Formula  Symmetry  Method  Total solar absorptance of an opaque surface [%]  Light transmittance τv of a 10 nm layer [%]  Spectral width of the hyperbolic regime [eV]  ⟨ε2^inter⟩ (800–2500 nm)
CeZnGe  P63/mmc  r2SCAN  51  24  0.00  20
Ca5GeSi2  I4/mcm  r2SCAN  57  22  0.00  6.3